Simulation summary

K3NaSn2S6 [C2/m] by r²SCAN+rVV10 => total magnetic moment per formula unit 0.00 μB
Magnéli phase V6O11 by r²SCAN+U => magnetic moment 8.00 μB/formula unit
URh2Ga2 [Fmmm] by PBEsol => net magnetic moment per f.u. 0.00 μB
hexagonal GeO2 by r²SCAN+rVV10 => magnetic moment 0.00 μB per formula unit
orthorhombic intermetallic Co2Pt [Immm, no. 71] by r²SCAN => net moment 4.34 μB/formula unit
tetragonal intermetallic Fe4Co3Ni [P4/mmm, no. 123] by PBE => total spin moment per formula unit 16.80 μB
vacancy-ordered double perovskite K2TiCl6 [Fm-3m, no. 225] by r²SCAN+rVV10 => net moment per formula unit 0.00 μB
rhombohedral NiVBr6 (nickel vanadium bromide) [R-3, no. 148] by r²SCAN+U+rVV10 (remark: the magnetic order is undecided) => net magnetic moment 1.00 μB per formula unit
Co3PbN [Pm-3m] by PBEsol (remark: another spin order may be lower) => total spin moment 2.94 μB per formula unit
CoNiIn2 [P4/mmm] by r²SCAN+rVV10 (remark: another spin order may be lower) => total magnetic moment 1.15 μB/formula unit
monoclinic Sr2MnTeO6 [P21/c, no. 14] by r²SCAN+U => total magnetic moment 0.00 μB/formula unit
monoclinic SbAsO4 [P21/c, no. 14] by r²SCAN => total magnetic moment 0.00 μB per formula unit